Calculated properties

Within DFT (PBE), ZrOs (B2) at Os richness 0.25 is found to have an average surface energy of 1.72 J/m^2 and a mean electron work function of 3.20 eV.